Computed values

- cubic NbB₁₂ (space group Fm-3m): GGA-PBE atomic volume 8 Å³/atom
- K4Ag2O (space group I4/mmm): HSE06 hybrid DFT calculated direct band gap 1.71 eV
- Ba2TiSnO6 (space group P4/mmm), +3% biaxial strain in the (110) plane: B3LYP calculated lowest direct bandgap 4.279 eV
- tetragonal LiYO2 (space group I41/amd): r²SCAN+rVV10 magnetic moment 0.0 μ_B/atom
- Σ7(21-30) ruthenium bicrystal with two B impurity atoms at the interface: GGA-PBE grain boundary energy -0.198 J m⁻², Rice–Wang embrittling potency -0.201 eV per solute, segregation energy of the most weakly bound solute -1.82 eV, grain boundary expansion 0.435 Å
- monoclinic Be(N₃)Cl (space group P2/c): r²SCAN+rVV10 (remark: without LO-TO splitting) maximum zone-center phonon frequency (no LO-TO splitting) 2423 cm-1
- rhombohedral Ba₆N₂Te₃ (space group R-3c): r²SCAN+rVV10 calculated E_gap 1.8 eV
- orthorhombic BaZnOS (space group Cmcm): r²SCAN+rVV10 shear modulus 41 GPa, tensile modulus 103 GPa